1. La2AgSi [Fm-3m]: PBEsol unit cell volume (16 atoms) 406.4 Å³
2. vanadium(III) oxybromide (VOBr) [Pmmn, #59]: PBE conventional cell volume 123.1 Å³, number of atoms in the cell 6